DFT results

trigonal KCeCdCl6 (P-31c, no. 163) by r2SCAN+U -> average Bader charge of K 0.89 e, average Bader charge of Ce 2.11 e, average Bader charge of Cd 1.24 e, average Bader charge of Cl -0.71 e
tetragonal YSc3Ga4 (P4/mmm, no. 123) by r²SCAN -> average Bader charge of Y 1.39 e, average Bader charge of Sc 1.37 e, average Bader charge of Ga -1.38 e
SrRh6SbAs3 (P-6m2) by r²SCAN -> average Bader charge of Sr 1.37 e, average Bader charge of Rh -0.27 e, average Bader charge of Sb 0.65 e, average Bader charge of As -0.13 e
monoclinic ordered Sn0.625Ge0.375Br2 (Cm, no. 8) by r2SCAN+rVV10 -> average Bader charge of Sn 1.18 e, average Bader charge of Ge 1.00 e, average Bader charge of Br -0.56 e
triclinic CeAgI6 (P-1, no. 2) by r2SCAN+rVV10 -> average Bader charge of Ag 0.39 e, average Bader charge of Ce 1.83 e, average Bader charge of I -0.37 e
monoclinic Li2MnSnS4 (Pc, no. 7) by r²SCAN -> average Bader charge of Li 0.89 e, average Bader charge of Mn 1.24 e, average Bader charge of Sn 1.62 e, average Bader charge of S -1.16 e
trigonal K3NaOs2O8 (P-3m1, no. 164) by r²SCAN -> average Bader charge of K 0.87 e, average Bader charge of Na 0.90 e, average Bader charge of Os 2.30 e, average Bader charge of O -1.02 e
Li4FeNbO6 (C2) by r2SCAN+U -> average Bader charge of Li 0.90 e, average Bader charge of Fe 1.88 e, average Bader charge of Nb 2.82 e, average Bader charge of O -1.39 e